## W3Bi17O33 in P1
r2SCAN+U results
mean Bader basin volume (Bi): 21.0 Å³
mean Bader basin volume (W): 9.9 Å³
mean Bader basin volume (O): 14.1 Å³

## Pd6Pt2Al in C2/m
r²SCAN results
mean Bader basin volume (Pd): 15.7 Å³
mean Bader basin volume (Pt): 16.6 Å³
mean Bader basin volume (Al): 5.8 Å³

## PuMnCsF6 in P312
r2SCAN+U results
mean Bader basin volume (Cs): 38.6 Å³
mean Bader basin volume (Mn): 10.3 Å³
mean Bader basin volume (Pu): 20.1 Å³
mean Bader basin volume (F): 18.0 Å³

## ErP in Fm-3m
r²SCAN results
mean Bader basin volume (Er): 15.3 Å³
mean Bader basin volume (P): 28.7 Å³

## In7Ag2Sr3 in R-3m
r²SCAN results
mean Bader basin volume (Sr): 21.8 Å³
mean Bader basin volume (Ag): 24.2 Å³
mean Bader basin volume (In): 29.6 Å³

## CH6Br3HgP in P1
r2SCAN+rVV10 results
mean Bader basin volume (Hg): 23.7 Å³
mean Bader basin volume (C): 13.6 Å³
mean Bader basin volume (P): 8.3 Å³
mean Bader basin volume (H): 7.9 Å³
mean Bader basin volume (Br): 38.2 Å³

## GaZn11Y in C2/m
r²SCAN results
mean Bader basin volume (Y): 16.3 Å³
mean Bader basin volume (Zn): 15.1 Å³
mean Bader basin volume (Ga): 16.6 Å³

## AlRhTi in P63/mmc
r²SCAN results
mean Bader basin volume (Ti): 10.6 Å³
mean Bader basin volume (Rh): 25.4 Å³
mean Bader basin volume (Al): 8.1 Å³

## anilite (Cu7S4)
r²SCAN results
mean Bader basin volume (Cu): 12.5 Å³
mean Bader basin volume (S): 19.8 Å³

## ordered CaGa0.75Al0.25 in Pmm2
r²SCAN results
mean Bader basin volume (Ca): 16.1 Å³
mean Bader basin volume (Ga): 37.1 Å³
mean Bader basin volume (Al): 33.7 Å³

## Ta2Ni3Ir3 in Pmmm
r²SCAN results
mean Bader basin volume (Ta): 11.8 Å³
mean Bader basin volume (Ni): 11.1 Å³
mean Bader basin volume (Ir): 17.2 Å³

## CrZrP in I4/mmm
r²SCAN results
mean Bader basin volume (Zr): 14.6 Å³
mean Bader basin volume (Cr): 11.6 Å³
mean Bader basin volume (P): 20.1 Å³

## Sc2Pd5Sn in Pbam
r²SCAN results
mean Bader basin volume (Sc): 10.2 Å³
mean Bader basin volume (Pd): 19.0 Å³
mean Bader basin volume (Sn): 18.2 Å³

## Au2AgY2 in P4/mbm
r²SCAN results
mean Bader basin volume (Y): 15.6 Å³
mean Bader basin volume (Ag): 26.2 Å³
mean Bader basin volume (Au): 28.5 Å³

## InPt2Ho in P63/mmc
r²SCAN results
mean Bader basin volume (Ho): 15.3 Å³
mean Bader basin volume (Pt): 23.3 Å³
mean Bader basin volume (In): 17.7 Å³

## Al4Au3PtY2 in P-4m2
r²SCAN results
mean Bader basin volume (Y): 16.2 Å³
mean Bader basin volume (Pt): 28.6 Å³
mean Bader basin volume (Au): 33.0 Å³
mean Bader basin volume (Al): 7.9 Å³